First-principles data

Formula  Symmetry  Theory  Remark  Result
BiCdS$_{2}$Br  C2/m, no. 12  DFT (r2SCAN)  -  energy above the ground-state hull 0.0 meV per atom; E$_{coh}$ per atom 2.83 eV per atom; theoretical density 6.08 g/cm³; heat of formation with spin-orbit effects included -0.651 eV per atom
Sr$_{4}$TiMo$_{3}$O$_{12}$  P2/m, no. 10  r²SCAN+U  -  energy above the ground-state hull 1 meV per atom; theoretical density 5.78 g/cm³
Am$_{2}$AuP$_{2}$O  C2/m, no. 12  DFT (r2SCAN)  One compound that might be among its lowest competing phases, Am17Au36 (structure by analogy, space group P4/nmm, with 106 atoms in its primitive cell), went uncalculated, so the energy above the hull may be too low  energy above the ground-state hull 0.0 meV per atom
trigonal TlZnSbCl6  P312, no. 149  r²SCAN+rVV10  -  energy above the ground-state hull 61 meV per atom; E$_{coh}$ per atom 2.82 eV per atom; theoretical density 3.83 g/cm³; heat of formation with spin-orbit effects included -1.158 eV per atom